Formula  Symmetry  Method  Remark  Result  expt.
rhombohedral DyNaTe2  R-3m  r²SCAN+rVV10  4f levels left out  energy above hull 0.0 meV/atom; density 5.92 g/cm³; formation energy with spin-orbit coupling -1.554 eV/atom  -
triclinic Ag2TeS  P1  r²SCAN  -  energy above hull 71 meV/atom; cohesive energy 2.77 eV/atom; density 6.82 g/cm³; formation energy with spin-orbit coupling -0.021 eV/atom  -
monoclinic TmK2SbTe4  P2/m  r²SCAN+rVV10  4f levels left out  energy above hull 1 meV/atom; density 5.27 g/cm³; formation energy with spin-orbit coupling -1.105 eV/atom  -
K3Ac3HfS8  R-3m  r²SCAN+rVV10  -  energy above hull 55 meV/atom; cohesive energy 5.13 eV/atom; density 4.43 g/cm³; formation energy with spin-orbit coupling -2.086 eV/atom  -
orthorhombic AlCs3Sb2  Ibam  r²SCAN+rVV10  -  energy above hull 17 meV/atom; cohesive energy 2.54 eV/atom; density 4.23 g/cm³; formation energy with spin-orbit coupling -0.593 eV/atom  -
rhombohedral Ba2LiCsI6  R3  r²SCAN+rVV10  -  energy above hull 119 meV/atom; cohesive energy 3.34 eV/atom; density 3.99 g/cm³; formation energy with spin-orbit coupling -1.770 eV/atom  -
cubic BiLi2Na  Fm-3m  r²SCAN  -  energy above hull 0.0 meV/atom; cohesive energy 2.23 eV/atom; density 4.85 g/cm³; formation energy with spin-orbit coupling -0.580 eV/atom  -
α-gadolinium sesquisulfide  -  r²SCAN  -  energy above hull 0.0 meV/atom; cohesive energy 5.73 eV/atom; density 6.13 g/cm³  density 6.15 g/cm³ (orthorhombic)
orthorhombic ScGd3O6  Cmc21  r²SCAN  -  energy above hull 58 meV/atom; cohesive energy 7.02 eV/atom; density 7.23 g/cm³  -
orthorhombic W2Gd2O9  Cmcm  r²SCAN  -  energy above hull 58 meV/atom; cohesive energy 6.73 eV/atom; density 8.40 g/cm³; formation energy with spin-orbit coupling -2.912 eV/atom  W2Gd2O9 (P21/c): formation enthalpy -3795 kJ/mol (298 K)
KTlSnTe2  C2/m  r²SCAN+rVV10  -  energy above hull 92 meV/atom; cohesive energy 2.88 eV/atom; density 5.47 g/cm³; formation energy with spin-orbit coupling -0.506 eV/atom  -
orthorhombic Ga2Ba3  Cmmm  r²SCAN  -  energy above hull 58 meV/atom; cohesive energy 2.70 eV/atom; density 4.54 g/cm³  -
monoclinic TiInMgCl6  Cc  r²SCAN+U+rVV10  -  energy above hull 19 meV/atom; density 2.73 g/cm³  -
monoclinic GaFrS2  C2/c  r²SCAN+rVV10  -  energy above hull 0.0 meV/atom; density 4.73 g/cm³; formation energy with spin-orbit coupling -1.230 eV/atom  -
Cs2Li2NiF6  C2/m  r²SCAN+U  -  energy above hull 64 meV/atom; density 4.60 g/cm³  -
orthorhombic ZrZnBa2S5  Cmc21  r²SCAN+rVV10  -  energy above hull 24 meV/atom; cohesive energy 5.00 eV/atom; density 4.41 g/cm³  -
Ba3GdInS6  R-3c  r²SCAN+rVV10  -  energy above hull 0.0 meV/atom; cohesive energy 5.05 eV/atom; density 4.97 g/cm³  -
monoclinic C18H15IO  P21  r²SCAN+rVV10  -  energy above hull 234 meV/atom; cohesive energy 5.07 eV/atom; density 1.77 g/cm³; formation energy with spin-orbit coupling 0.022 eV/atom  -
C18H16B2F8N4  P-1  r²SCAN+rVV10  -  energy above hull 208 meV/atom; cohesive energy 5.15 eV/atom; density 1.71 g/cm³  -
monoclinic TiRbSbO4  P21/m  r²SCAN  -  energy above hull 50 meV/atom; cohesive energy 5.10 eV/atom; density 3.98 g/cm³; formation energy with spin-orbit coupling -2.335 eV/atom  -
tetragonal Ag3F4  I-42d  r²SCAN  -  energy above hull 0.0 meV/atom; cohesive energy 2.97 eV/atom; density 7.03 g/cm³  -
orthorhombic ZnHo2BaO5  Pnma  r²SCAN  4f levels left out  energy above hull 0.0 meV/atom; density 8.31 g/cm³  -
triclinic C12H10CoN8  P-1  r²SCAN+rVV10  -  energy above hull 303 meV/atom; cohesive energy 5.01 eV/atom; density 1.75 g/cm³  -
Rb4SrNp3O12  Im-3m  r²SCAN  -  energy above hull 0.0 meV/atom; cohesive energy 5.49 eV/atom; density 6.70 g/cm³; formation energy with spin-orbit coupling -2.924 eV/atom  -
triclinic C28H26N4O10S2  P-1  r²SCAN+rVV10  -  energy above hull 201 meV/atom; cohesive energy 5.04 eV/atom; density 1.63 g/cm³  -
triclinic C15H9F9Sn  P-1  r²SCAN+rVV10  -  energy above hull 415 meV/atom; cohesive energy 4.87 eV/atom; density 2.17 g/cm³; formation energy with spin-orbit coupling -0.518 eV/atom  -
monoclinic PaGa2SrI8  P2/m  r²SCAN+rVV10  -  energy above hull 74 meV/atom; cohesive energy 3.22 eV/atom; density 4.73 g/cm³; formation energy with spin-orbit coupling -0.999 eV/atom  -
orthorhombic CuGd4LiO8  Cmmm  r²SCAN  -  energy above hull 11 meV/atom; cohesive energy 6.18 eV/atom; density 7.75 g/cm³  -
rhombohedral AuRbCsCl  R3m  r²SCAN+rVV10  -  energy above hull 73 meV/atom; cohesive energy 2.91 eV/atom; density 4.64 g/cm³; formation energy with spin-orbit coupling -1.195 eV/atom  -
monoclinic V3GaO8  Cm  r²SCAN+U  -  energy above hull 32 meV/atom; density 4.26 g/cm³  -
Cs2Au2ThSe4  C2/m  r²SCAN+rVV10  -  energy above hull 59 meV/atom; cohesive energy 4.15 eV/atom; density 7.31 g/cm³; formation energy with spin-orbit coupling -1.217 eV/atom  -
monoclinic C10H8Cl2N2O2  Cc  r²SCAN+rVV10  -  energy above hull 332 meV/atom; cohesive energy 4.93 eV/atom; density 1.73 g/cm³  -